Computed values

formula & space group & method & average volume per atom [Å^3/atom] \\
\hline
SnTaO4 & C2/c & r2SCAN+rVV10 & 12.6 \\